{"compound": "tetragonal Ru2NiGa3", "space_group": "P4/mmm", "method": "DFT-PBEsol", "conventional cell volume [Å³]": 77.48, "number of atoms in the cell": 6, "volume per atom [Å³]": 12.91}
{"compound": "tetragonal Tb2Ge2O7", "method": "DFT-r2SCAN", "conventional cell volume (Z = 4) [Å³]": 581.7}
{"compound": "monoclinic Mg4MnCd3S4Te4", "space_group": "Cm", "method": "DFT-PBEsol", "conventional cell volume [Å³]": 887.2, "number of formula units Z": 2, "volume per atom [Å³]": 27.73}
{"compound": "ZrSSe", "space_group": "P3m1", "method": "r2SCAN+D3(BJ)", "conventional cell volume [Å³]": 72.30, "number of formula units Z": 1}
{"compound": "monoclinic Ca3La8N9H2", "space_group": "C2/m", "method": "r2SCAN+rVV10", "conventional cell volume (Z = 2) [Å³]": 781.9}
{"compound": "trigonal Li3Ag3PAs", "space_group": "P3m1", "method": "DFT-PBEsol", "conventional cell volume (Z = 1) [Å³]": 130.3}
{"compound": "orthorhombic Rh2Si", "space_group": "Pnma", "method": "r2SCAN0", "conventional cell volume (12 atoms) [Å³]": 153.4}
{"compound": "monoclinic HfZrTi2O8", "space_group": "Pm", "method": "SevenNet-l3i5 (machine-learned potential)", "conventional cell volume (12 atoms) [Å³]": 230.6}
{"compound": "Ru3Pt2", "space_group": "R3m", "method": "DFT-r2SCAN", "conventional cell volume (hexagonal axes, 15 atoms) [Å³]": 213.8}
{"compound": "orthorhombic NaCuZrTe3", "space_group": "Pnma", "method": "DFT-r2SCAN", "conventional cell volume [Å³]": 667.0, "number of atoms in the cell": 24}
{"compound": "LiAg7Ge4Se4S8", "space_group": "P1", "method": "r2SCANh", "conventional cell volume [Å³]": 558.0, "number of formula units Z": 1}
{"compound": "tetragonal Ca2PbTiO6", "space_group": "I4/m", "method": "DFT-PBEsol", "conventional cell volume (Z = 2) [Å³]": 248.6, "volume per atom [Å³]": 12.43}
{"compound": "trigonal MoSiGe", "space_group": "P3212", "method": "MACE-MPA-0 (machine-learned potential)", "conventional cell volume (9 atoms) [Å³]": 129.5}
{"compound": "orthorhombic Cs3NiO2(O2)2", "space_group": "Imma", "method": "r2SCAN+U", "conventional cell volume (Z = 4) [Å³]": 930.4}
{"compound": "trigonal RbInAsH", "space_group": "P3m1", "method": "DFT-PBEsol", "conventional cell volume (4 atoms) [Å³]": 102.2}
{"compound": "hexagonal SrC6F", "space_group": "P63/mmc", "method": "DFT-r2SCAN", "conventional cell volume [Å³]": 172.6, "number of formula units Z": 2}
{"compound": "cubic Cs2NaTlF6", "space_group": "Fm-3m", "method": "r2SCAN+rVV10", "conventional cell volume [Å³]": 708.4, "number of atoms in the cell": 40, "volume per atom [Å³]": 17.71}
{"compound": "tetragonal EuAc2O4Cl", "space_group": "P4/mmm", "method": "r2SCAN+rVV10", "conventional cell volume [Å³]": 155.3, "number of formula units Z": 1}
{"compound": "orthorhombic SnGe3S4", "space_group": "Pmmm", "method": "DFT-r2SCAN", "conventional cell volume [Å³]": 166.8, "number of formula units Z": 1, "volume per atom [Å³]": 20.85}
{"compound": "cubic LiCu3ZrSe4", "space_group": "P-43m", "method": "SevenNet-0 (machine-learned potential)", "conventional cell volume [Å³]": 200.5, "number of atoms in the cell": 9, "volume per atom [Å³]": 22.28}
{"compound": "hexagonal ZnSiN2", "space_group": "P-6m2", "method": "DFT (LDA)", "conventional cell volume [Å³]": 44.79, "number of formula units Z": 1}
{"compound": "tetragonal Na3V6N11", "space_group": "P4bm", "method": "DFT-r2SCAN", "conventional cell volume [Å³]": 555.7, "number of atoms in the cell": 40}
{"compound": "trigonal InAlP2", "space_group": "P3m1", "method": "DFT-PBE", "conventional cell volume [Å³]": 94.44, "number of formula units Z": 1}
{"compound": "cubic SiO2", "space_group": "Ia-3d", "method": "DFT-HSE06", "conventional cell volume (Z = 24) [Å³]": 1043}